Simulation summary

compound & symmetry & theory & remark & result \\
\hline
cadmium lead arsenide CdPbAs2 & #39 & DFT (LDA) & - & unit cell volume (Z = 8) 907.0 Å³ \\
zirconium bromide ZrBr & #156 & r²SCAN+rVV10 & - & unit cell volume 99.48 Å³; number of atoms in the cell 4; volume per atom 24.87 Å³ \\
Na2In2SiS6 & #9 & DFT-r2SCAN & - & unit cell volume (Z = 4) 1107 Å³ \\
chromium nickel antimonide CrNi15Sb4 & #123 & DFT-r2SCAN & - & unit cell volume 245.4 Å³; number of atoms in the cell 20 \\
HfSO5 & #62 & SevenNet-0 (machine-learned potential) & - & unit cell volume 448.5 Å³; number of formula units Z 4 \\
Sr2IrRhIn4 & Amm2 & HSEsol & - & unit cell volume (16 atoms) 372.5 Å³ \\
europium zinc phosphide Eu2Zn2P3 & #12 & DFT-PBE & - & unit cell volume (Z = 4) 581.6 Å³ \\
intermetallic Ba2ZnGa & #44 & PET-OMat-S (machine-learned potential) & - & unit cell volume 260.5 Å³; number of atoms in the cell 8; volume per atom 32.56 Å³ \\
potassium cadmium gold sulfide K2CdAu4S4 & #72 & DFT-r2SCAN & - & unit cell volume 1100 Å³; number of formula units Z 4; volume per atom 25.01 Å³ \\
titanium vanadium oxide TiVO4 & #26 & DFT-r2SCAN & - & unit cell volume 131.6 Å³; number of atoms in the cell 12 \\
sodium indium sulfide NaInS2 & #164 & SOGGA11 & - & unit cell volume (4 atoms) 88.55 Å³ \\
tetragonal WSi2 & I4/mmm & DFT-PBE & - & unit cell volume 81.76 Å³; number of atoms in the cell 6; volume per atom 13.63 Å³ \\
Ba2CdTeO6 & #225 & r²SCAN+rVV10 & - & unit cell volume (40 atoms) 579.6 Å³ \\
lithium zirconium tantalum nitride LiZr2TaN4 & #123 & DFT-r2SCAN & - & unit cell volume (8 atoms) 87.28 Å³ \\
CdZnSe2 & P-4m2 & MS2 & - & unit cell volume 102.0 Å³; number of atoms in the cell 4 \\
nickel silicide Ni3Si & #221 & DFT-PBE & - & unit cell volume (4 atoms) 43.08 Å³; volume per atom 10.77 Å³ \\
Ba2GeSe4 & #40 & DFT-PBEsol & - & unit cell volume 877.5 Å³; number of formula units Z 4; volume per atom 31.34 Å³ \\
Ag2HgSF2 & Cmcm & DFT-r2SCAN & - & unit cell volume 456.5 Å³; number of atoms in the cell 24 \\
indium gallium aluminum antimonide In2GaAlSb4 & #156 & MACE-MPA-0 (machine-learned potential) & - & unit cell volume 262.7 Å³; number of formula units Z 1 \\
intermetallic MoW3 & #71 & DFT-r2SCAN & - & unit cell volume 126.8 Å³; number of formula units Z 2 \\
Mn3AlC & Pm-3m & DFT-r2SCAN & - & unit cell volume 62.00 Å³; number of formula units Z 1; volume per atom 12.40 Å³ \\
zinc-blende AlP & - & PBE+D3(BJ) & - & unit cell volume 162.3 Å³; number of formula units Z 4 \\
RhMn & Pm-3m & HSE12s & doubtful & unit cell volume (Z = 1) 29.83 Å³ \\
Tl2Ni3Fe3Te6 & P-6 & DFT-r2SCAN & - & unit cell volume (Z = 1) 334.2 Å³ \\